| Compound | Theory | Energy above the composition-weighted average of the unstrained binaries [meV per cation] |
|---|---|---|
| oxygen defect in Al$_{38}$Ga$_{10}$N$_{48}$ | HSE (32% exact exchange) | 7 |
| germanium defect in Al$_{26}$Ga$_{22}$N$_{48}$ | HSE (32% exact exchange) | 11 |